Computed values

When the osmium selenide OsSe6 (P-3, No. 147) is calculated with r2SCAN+rVV10, the magnetic moment is 0.00 μB per atom.
We ran r2SCANh on the calcium cadmium niobium oxide Ca7CdNb16O32 (Cm, No. 8) and found that its magnetic moment is 0.00 μB per atom.
When the potassium iron fluoride KFeF3 (Cmmm, No. 65) is calculated with r2SCAN+U, the magnetic moment is 0.00 μB per atom.
When the Gd-Ir-Ga compound GdIr2Ga2 (I4/mmm, No. 139) (uniaxial strain ε = +2% along [001]) is calculated with hybrid DFT (HSE06), the magnetic moment is 1.44 μB per atom.